Computed values

1. orthorhombic Ga1 Ge2 La2 (space group Amm2): LDA cell volume V 466.4 Å³, number of formula units Z 4, volume per atom 23.32 Å³
2. tetragonal Al1 B1 Ga2 Sb4 (space group P-42m): r2SCAN volume of the unit cell 209.1 Å³, number of atoms in the cell 8
3. monoclinic Ga1 In4 P5 (space group Cm): PBE unit cell volume 506.7 Å³, number of formula units Z 2
4. rhombohedral Mo3 Ru4 Zn1 (space group R-3m): r²SCAN+SOC unit cell volume (hexagonal axes) 344.8 Å³, number of atoms in the cell 24